First-principles data

Q: What does r2SCAN+U give for Sr2CoPoO6 (space group P21/c)?
A: The energy above hull is 20 meV/atom, the density is 6.68 g/cm³ and the formation energy with spin-orbit coupling is -1.945 eV/atom.

Task: estimate the DFT (r2SCAN) result for Bi$_{2}$AgSbO$_{6}$ (space group R3).
Answer: largest Pockels coefficient 12.1 pm/V, largest n3r 158 pm/V and largest n3r over the permittivity along the field 5.74 pm/V

Task: estimate the r2SCAN with HSE06 band edges result for a $\mathrm{Mg_{Li}}$ center in AlLi$_{3}$N$_{2}$ (space group Ia$\bar{3}$) (remark: further charges may be stable).
Answer: transition level above valence band (+1/0) 4.08 eV and transition level below conduction band (+1/0) 0.07 eV

Q: What does DFT (r2SCAN) give for ScBiO$_{3}$ (space group R3c)?
A: The density is 7.29 g/cm³, the energy above competing phases is 26 meV/atom and the cohesive energy is 5.49 eV/atom.

Task: estimate the DFT-PBEsol result for Al5 Pd1 Tb1 (space group P4/mmm, tetragonal).
Answer: bulk modulus 95 GPa

Q: What does r2SCAN with HSE06 band edges give for O vacancy in SnGeO4 (space group I41md) (site 8b at 0 0.19 0.73, in the growth that favours it most)?
A: The formation energy with Fermi level at valence band top (charge +2) is -3.26 eV and the formation energy with Fermi level at valence band top (charge 0) is 1.69 eV.

Task: estimate the DFT (r2SCAN) result for Tb$_{3}$NS$_{3}$ (space group Pnma) (calculated at 300 K).
Answer: median speed (heat carriers along the best direction) 1.5 km/s and median lifetime (heat carriers along the best direction) 7.4 ps

Task: estimate the DFT (r2SCAN) result for GaNi$_{3}$Mn (space group C2/c).
Answer: density 8.61 g/cm³, energy above competing phases 51 meV/atom, cohesive energy 4.28 eV/atom and states at Fermi level 0.53 per eV per atom

Task: estimate the DFT (r2SCAN) result for YLaGe (space group I4/mmm).
Answer: magnetisation 0.13 T and spin polarisation at Fermi level 44 %

Q: What does PET-OMat-S (machine-learned potential) give for Zr3TiBi2As2 (space group P3m1) (on the lattice of Zr3TiBi2P2)?
A: The lowest optical phonon at the zone centre (negative if imaginary) is 71.10 cm⁻¹.

Task: estimate the r2SCAN+rVV10 result for IrLa$_{4}$TeSe$_{2}$ (space group P2/m).
Answer: mean interband ε2 from 800 to 2500 nm 11

Task: estimate the DFT (r2SCAN) result for In$_{4}$ZnCa$_{3}$N$_{4}$ (space group I4mm).
Answer: density 5.497 g/cm³, mean distance to the nearest neighbour 2.133 Å, lattice constant a 5.065 Å, lattice constant c 16.51 Å, mean distance from Ca to its 5 nearest neighbours 2.499 Å and mean distance from Zn to its 5 nearest neighbours 2.466 Å

Q: What does r2SCAN+U give for In$_{2}$CeRbCl$_{6}$ (space group R3)?
A: The electron density of states mass is 40 m_e, the effective density of conduction states at 300 K is 6.3e+21 per cm³, the distance to the next conduction band of its spin is 0.00 eV, the distance to the conduction bottom of the other spin is 0.82 eV, the hole density of states mass is 21 m_e and the effective density of valence states at 300 K is 2.4e+21 per cm³.

Q: What does r2SCAN+U give for Eu2CrO3 (space group Immm)?
A: The net magnetic moment is 0.00 μB/atom.

Task: estimate the vdW-DF3-opt2 result for GeC$_{2}$N$_{4}$ (space group Pn$\bar{3}$m).
Answer: lowest optical phonon at the zone centre (negative if imaginary) -163.9 cm⁻¹

Task: estimate the r2SCAN+rVV10 result for Ca$_{3}$IBr$_{5}$ (space group Cmmm).
Answer: nearest neighbours (Ca–Br) 2.86 Å and nearest neighbours (Ca–I) 3.06 Å

Q: What does r2SCAN+U give for Ru$_{3}$O$_{8}$ (space group P2$_{1}$/c)?
A: The net magnetic moment is 0.00 μB/atom.

Task: estimate the DFT (r2SCAN) result for NiZrSi (space group P2$_{1}$/m).
Answer: interband ε2 (0.5 eV) 30, interband ε2 (0.75 eV) 28, interband ε2 (1 eV) 29, interband ε2 (1.25 eV) 28, interband ε2 (1.5 eV) 27 and interband ε2 (2 eV) 22

Task: estimate the DFT (r2SCAN) result for Al$_{3}$ZnY$_{2}$ (space group Fmmm).
Answer: density 4.30 g/cm³, energy above competing phases 14 meV/atom, cohesive energy 3.95 eV/atom and states at Fermi level 0.44 per eV per atom

Q: What does hybrid DFT (HSE06) give for Al$_{5}$Ti$_{4}$Cu (space group P4/mmm) ([001], [110] shear strain component = +1.5%)?
A: The calculated band gap is 0.00 eV.

Q: What does DFT (r2SCAN) give for La2Ni3PdSi4 (space group P-4m2)?
A: The mean Bader charge (La) is 1.53 e, the mean Bader charge (Ni) is -0.62 e, the mean Bader charge (Pd) is -0.92 e and the mean Bader charge (Si) is -0.07 e.

Q: What does B3LYP give for brownmillerite Co$_{2}$Sr$_{2}$O$_{5}$ (space group Ima2)?
A: The formation energy is -2.18 eV/atom.

Q: What does DFT-PBEsol give for CuSnTe2 (space group R-3m)?
A: The calculated band gap is 0.00 eV.

Task: estimate the DFT (r2SCAN) result for Bi$_{2}$Pd$_{3}$Te$_{2}$ (space group C2/m).
Answer: states at Fermi level with spin-orbit coupling 0.35 per eV per atom

Task: estimate the r2SCAN+U result for V$_{2}$O$_{3}$F (space group Amm2).
Answer: rms displacement at 298 K (F, a) 0.074 Å, rms displacement at 298 K (F, b) 0.098 Å and rms displacement at 298 K (F, c) 0.078 Å

Task: estimate the r2SCAN + SOC result for electrons in ZnAlAsS (space group R3m).
Answer: highest power factor over relaxation time (with a coefficient of at least 100 microvolt per K, 300 K) 1.8 ×10¹⁰ W/(m K² s) and highest power factor over relaxation time (with a coefficient of at least 100 microvolt per K, 600 K) 5.0 ×10¹⁰ W/(m K² s)

Task: estimate the DFT (r2SCAN) result for half-Heusler PdYSb(1 1 1) surface (space group F$\bar{4}$3m) (Sb termination above Pd, from the bulk band edges).
Answer: surface electron affinity 4.72 eV

Task: estimate the HISS result for RhPt (space group P$\bar{6}$m2).
Answer: lowest optical phonon at the zone centre (negative if imaginary) 20.08 cm⁻¹

Q: What does r2SCAN+rVV10 give for GaY$_{5}$Te$_{4}$ (space group I4/m)?
A: The wavelength (dip in reflectance) is 400 nm and the reflectance (dip in reflectance) is 26 %.

Task: estimate the r2SCAN+rVV10 result for As1 Na2 Rb1 S4 (space group I-42m, tetragonal).
Answer: electrons per atom (filled shells, Rb 4p) 6.0, band centre from the valence band top (filled shells, Rb 4p) -9.66 eV, electrons per atom (filled shells, As 4s) 1.4, band centre from the valence band top (filled shells, As 4s) -12.52 eV, electrons per atom (filled shells, As 4p) 2.7 and electrons per atom (filled shells, S 3p) 4.9

Q: What does r2SCAN+rVV10 with HSE06 band edges give for a BeAl$_{2}$O$_{4}$(100)/TiO$_{2}$(101) (P4$_{2}$/mnm) stack?
A: The valence offset (film less substrate) is -0.713 eV and the conduction offset (film less substrate) is 4.32 eV.

Q: What does r2SCAN+rVV10 give for RbAs$_{4}$O$_{6}$I (space group P6/mmm)?
A: The distance to the next valence band is 1.14 eV.